{"formula": "Ni2MnGa", "sg": "I4/mmm", "xc": "r2SCAN meta-GGA", "C_V at 50 K [J/(mol K)]": 18.0, "C_V at 100 K [J/(mol K)]": 55.6, "C_V at 200 K [J/(mol K)]": 84.8, "C_V at 298 K [J/(mol K)]": 92.4, "C_V at 600 K [J/(mol K)]": 98.0, "C_V at 1000 K [J/(mol K)]": 99.2}
{"formula": "Ca3AgIn3Sn2", "sg": "#189", "xc": "r2SCAN meta-GGA", "ΔE_hull [meV atom⁻¹]": 2, "cohesive energy [eV per atom]": 3.11, "DOS(E_F) [per eV per atom]": 0.21, "bare linear specific-heat coefficient γ_b [mJ/(mol K²)]": 4.59, "crystallographic density D_x [g/cc]": 5.70, "ΔH_f (incl. SOC) [eV per atom]": -0.577}
{"formula": "HoTiGe", "sg": "#129", "xc": "PBEsol+DMFT", "γ [mJ/(mol K²)]": 8.235}
{"formula": "K2Ga3", "sg": "#139", "xc": "a learned potential, harmonic, on a structure that the potential relaxed and DFT didn't", "upper edge divided by lower edge of the lowest-frequency gap in the phonon spectrum computed with a machine-learning force field (1 without a gap)": 1, "E_ZP (ML potential) [meV atom⁻¹]": 21.7, "vibrational entropy at 298 K from a machine-learning potential [J/(mol K)]": 214.5}
{"formula": "NbRuCu", "sg": "#107", "case": "(110) facet, 9.1 Å thick film", "xc": "PBEsol+DMFT", "γ [mJ/(mol K²)]": 5.550}
{"formula": "La4PTe2S", "sg": "#10", "xc": "r2SCAN+rVV10", "ΔE_hull [meV atom⁻¹]": 0.0, "cohesive energy [eV per atom]": 5.61, "DOS(E_F) [per eV per atom]": 0.44, "bare linear specific-heat coefficient γ_b [mJ/(mol K²)]": 8.32, "crystallographic density D_x [g/cc]": 6.06, "ΔH_f (incl. SOC) [eV per atom]": -2.037}
{"formula": "Y3Zn3Ge2", "sg": "#63", "xc": "r2SCAN meta-GGA", "ΔE_hull [meV atom⁻¹]": 64, "cohesive energy [eV per atom]": 3.73, "DOS(E_F) [per eV per atom]": 0.43, "bare linear specific-heat coefficient γ_b [mJ/(mol K²)]": 8.16, "crystallographic density D_x [g/cc]": 5.91}
{"formula": "HfReIr2Co2Al2", "sg": "#115", "xc": "PBEsol+DMFT", "γ [mJ/(mol K²)]": 25.632}
{"formula": "Cu3In7", "sg": "#229", "xc": "r2SCAN meta-GGA", "ΔE_hull [meV atom⁻¹]": 67, "cohesive energy [eV per atom]": 2.85, "DOS(E_F) [per eV per atom]": 0.37, "bare linear specific-heat coefficient γ_b [mJ/(mol K²)]": 8.7, "crystallographic density D_x [g/cc]": 7.89}
{"formula": "YPd2Zn5", "sg": "#71", "xc": "r2SCAN meta-GGA", "ΔE_hull [meV atom⁻¹]": 93, "cohesive energy [eV per atom]": 2.91, "DOS(E_F) [per eV per atom]": 0.37, "bare linear specific-heat coefficient γ_b [mJ/(mol K²)]": 7.04, "crystallographic density D_x [g/cc]": 7.71}
{"formula": "Sr2Ni3Ag4", "sg": "#69", "xc": "PBEsol+DMFT", "γ [mJ/(mol K²)]": 15.750}
{"formula": "YAl3S6", "sg": "#15", "xc": "PET-MAD, harmonic, on a structure that the potential relaxed and DFT didn't", "upper edge divided by lower edge of the lowest-frequency gap in the phonon spectrum computed with a machine-learning force field (1 without a gap)": 1, "E_ZP (ML potential) [meV atom⁻¹]": 48.2, "vibrational entropy at 298 K from a machine-learning potential [J/(mol K)]": 250}
{"formula": "Li4Au3F12", "sg": "#204", "xc": "r2SCAN meta-GGA", "ΔE_hull [meV atom⁻¹]": 50, "cohesive energy [eV per atom]": 3.44, "DOS(E_F) [per eV per atom]": 0.80, "bare linear specific-heat coefficient γ_b [mJ/(mol K²)]": 35.7, "crystallographic density D_x [g/cc]": 6.19, "ΔH_f (incl. SOC) [eV per atom]": -2.023}
{"formula": "La5CoSn", "sg": "#123", "case": "(001)-plane biaxial strain: -3.6%", "xc": "PBEsol+DMFT", "γ [mJ/(mol K²)]": 19.537}
{"formula": "Fe5IrPt4", "sg": "#47", "xc": "r2SCAN meta-GGA", "ΔE_hull [meV atom⁻¹]": 12, "cohesive energy [eV per atom]": 5.62, "DOS(E_F) [per eV per atom]": 0.40, "bare linear specific-heat coefficient γ_b [mJ/(mol K²)]": 9.4, "crystallographic density D_x [g/cc]": 15.06, "ΔH_f (incl. SOC) [eV per atom]": -0.289}
{"formula": "Sc4ZnC2Sb", "sg": "#187", "xc": "r2SCAN meta-GGA", "ΔE_hull [meV atom⁻¹]": 99, "cohesive energy [eV per atom]": 5.07, "DOS(E_F) [per eV per atom]": 0.37, "bare linear specific-heat coefficient γ_b [mJ/(mol K²)]": 7.04, "crystallographic density D_x [g/cc]": 4.63, "ΔH_f (incl. SOC) [eV per atom]": -0.654}
{"formula": "Mg3NbPd4", "sg": "#123", "xc": "r2SCAN meta-GGA", "ΔE_hull [meV atom⁻¹]": 31, "cohesive energy [eV per atom]": 4.09, "DOS(E_F) [per eV per atom]": 0.40, "bare linear specific-heat coefficient γ_b [mJ/(mol K²)]": 7.44, "crystallographic density D_x [g/cc]": 7.81}
{"formula": "Sc3IrRhPb", "sg": "#139", "case": "I4/mmm ordering, 100% unlike pairs", "xc": "PBEsol+DMFT", "γ [mJ/(mol K²)]": 8.652}
{"formula": "Ni3Li", "sg": "#221", "xc": "PBEsol+DMFT", "γ [mJ/(mol K²)]": 30.776}
{"formula": "ScV2B6", "sg": "#191", "xc": "r2SCAN meta-GGA", "ΔE_hull [meV atom⁻¹]": 25, "cohesive energy [eV per atom]": 6.44, "DOS(E_F) [per eV per atom]": 0.24, "bare linear specific-heat coefficient γ_b [mJ/(mol K²)]": 5.13, "crystallographic density D_x [g/cc]": 4.60}
{"formula": "CoNi4", "sg": "#166", "xc": "PBEsol+DMFT", "γ [mJ/(mol K²)]": 79.30}
{"formula": "rutile-type ruthenium(IV) oxide (RuO2)", "case": "(110) facet, 6.3 Å thick film", "xc": "PBEsol+DMFT", "γ [mJ/(mol K²)]": 11.958}
{"formula": "Sc3CoPd2", "sg": "#123", "xc": "PBEsol+DMFT", "γ [mJ/(mol K²)]": 13.050}
{"formula": "YMg2Au4Al", "sg": "R-3m", "xc": "r2SCAN meta-GGA", "ΔE_hull [meV atom⁻¹]": 75, "cohesive energy [eV per atom]": 3.75, "DOS(E_F) [per eV per atom]": 0.33, "bare linear specific-heat coefficient γ_b [mJ/(mol K²)]": 6.24, "crystallographic density D_x [g/cc]": 10.47, "ΔH_f (incl. SOC) [eV per atom]": -0.665}
{"formula": "YPdF5", "sg": "#2", "xc": "r2SCAN meta-GGA", "C_V at 50 K [J/(mol K)]": 42.7, "C_V at 100 K [J/(mol K)]": 84.7, "C_V at 200 K [J/(mol K)]": 129.5, "C_V at 298 K [J/(mol K)]": 149.8, "C_V at 600 K [J/(mol K)]": 167.3, "C_V at 1000 K [J/(mol K)]": 172.2}
{"formula": "TiNb2C", "sg": "#194", "case": "(10-10) facet, 5.3 Å thick film", "xc": "PBEsol+DMFT", "γ [mJ/(mol K²)]": 9.716}
{"formula": "brownmillerite-type dicalcium aluminate (Ca2Al2O5)", "xc": "r2SCAN meta-GGA", "C_V at 50 K [J/(mol K)]": 12.6, "C_V at 100 K [J/(mol K)]": 54.0, "C_V at 200 K [J/(mol K)]": 123.3, "C_V at 298 K [J/(mol K)]": 162.9, "C_V at 600 K [J/(mol K)]": 204.3, "C_V at 1000 K [J/(mol K)]": 216.9}
{"formula": "ScNiPt2", "sg": "P4/mmm", "xc": "r2SCAN meta-GGA", "ΔE_hull [meV atom⁻¹]": 0.0, "cohesive energy [eV per atom]": 5.95, "DOS(E_F) [per eV per atom]": 0.51, "bare linear specific-heat coefficient γ_b [mJ/(mol K²)]": 4.84, "crystallographic density D_x [g/cc]": 13.9, "ΔH_f (incl. SOC) [eV per atom]": -0.917}
{"formula": "Zr6Ir7Al16", "sg": "#225", "xc": "r2SCAN meta-GGA", "vibrational entropy at 50 K [J/(mol K)]": 64, "vibrational entropy at 100 K [J/(mol K)]": 235, "vibrational entropy at 200 K [J/(mol K)]": 560, "vibrational entropy at 298 K [J/(mol K)]": 806, "vibrational entropy at 600 K [J/(mol K)]": 1282, "vibrational entropy at 1000 K [J/(mol K)]": 1644}
{"formula": "BaSr2RhO5", "sg": "#71", "xc": "PBEsol+DMFT", "γ [mJ/(mol K²)]": 20.448}
{"formula": "Ca2MgRu2", "sg": "Immm", "xc": "PBEsol+DMFT", "γ [mJ/(mol K²)]": 4.600}
{"formula": "YTi2N3", "sg": "#139", "xc": "PBEsol+DMFT", "γ [mJ/(mol K²)]": 6.846}